Computed values

formula, space group, system, functional, remark, result, experiment
Pd-Ag-Sn compound PdAgSn₂, P-3m1, -, PBEsol, -, lowest optical phonon frequency at Γ (imaginary shown as negative) 91.79 cm-1; ab-plane electron-phonon resistivity at 300 K 10.05 μΩ·cm; c-axis resistivity due to electron-phonon scattering at 300 K 16.49 μΩ·cm; e-ph coupling constant 0.443; electron MFP at 300 K 9.840 nm, -
KMgH3, Pm-3m, -, vdW-DF-cx, -, lowest optical phonon frequency at Γ (imaginary shown as negative) 186.9 cm-1, -
PdAgSnSb, P3m1, -, PBEsol, -, lowest optical phonon frequency at Γ (imaginary shown as negative) 80.69 cm-1; ab-plane electron-phonon resistivity at 300 K 12.17 μΩ·cm; c-axis resistivity due to electron-phonon scattering at 300 K 21.41 μΩ·cm; e-ph coupling constant 0.483; electron MFP at 300 K 8.853 nm, -
fluorite-type CoSi₂, -, -, PBEsol, -, lowest optical phonon frequency at Γ (imaginary shown as negative) 340.1 cm-1; e-ph coupling constant 0.377; electron MFP at 300 K 10.82 nm, -
rutile SnO₂, P4₂/mnm, -3% biaxial strain in the (001) plane, PBEsol+D3, -, lowest optical phonon frequency at Γ (imaginary shown as negative) -62.46 cm-1, -
Hf2VN3, P-3m1, -, PBEsol, doubtful, lowest optical phonon frequency at Γ (imaginary shown as negative) 112.3 cm-1, -
Ni-Cu-Al compound NiCuAl₃, P3m1, -, EAM (force field), -, lowest optical phonon frequency at Γ (imaginary shown as negative) 108.5 cm-1, -
B4PAsSb2, I-42m, -, PBEsol, -, lowest optical phonon frequency at Γ (imaginary shown as negative) 162.3 cm-1, -
beta1-Cu3Al, Fm-3m, "+2.4% biaxial strain in the (001) plane, other dimensions held", EAM (force field), -, lowest optical phonon frequency at Γ (imaginary shown as negative) 178.8 cm-1, -
delafossite AlCuO₂, R-3m, -, PBEsol, -, "lowest optical phonon frequency at Γ (imaginary shown as negative) 153.7 cm-1; directionally averaged lattice thermal conductivity κ_L at 300 K 61.12 W m⁻¹ K⁻¹; lattice contribution to the thermal conductivity normal to the c axis at 300 K 55.47 W m⁻¹ K⁻¹; mean phonon thermal conductivity κ_ph at 300 K, excluding phonon-isotope scattering 62.01 W m⁻¹ K⁻¹", "thermal conductivity = 3.5 W/(m K) (delafossite, 298 K, bulk material), thermal conductivity = 3.5 W/(m K) (delafossite, 298 K)"
wurtzite CdS, -, -, PBEsol, -, "lowest optical phonon frequency at Γ (imaginary shown as negative) 44.09 cm-1; directionally averaged lattice thermal conductivity κ_L at 300 K 14.11 W m⁻¹ K⁻¹; lattice contribution to the thermal conductivity normal to the c axis at 300 K 13.92 W m⁻¹ K⁻¹; c-axis lattice thermal conductivity at 300 K 14.47 W m⁻¹ K⁻¹; mean phonon thermal conductivity κ_ph at 300 K, excluding phonon-isotope scattering 14.86 W m⁻¹ K⁻¹", "thermal conductivity = 0.2 W/(cm K) (300 K), thermal conductivity = 14 W/(m K) (greenockite, in the basal plane), thermal conductivity = 20 W/(m K) (along c, 300 K)"
cubic K2SiF6, Fm-3m, at 6 GPa, PBEsol, -, "lowest optical phonon frequency at Γ (imaginary shown as negative) 119.1 cm-1; directionally averaged lattice thermal conductivity κ_L at 300 K 3.227 W m⁻¹ K⁻¹; mean phonon thermal conductivity κ_ph at 300 K, excluding phonon-isotope scattering 3.241 W m⁻¹ K⁻¹", -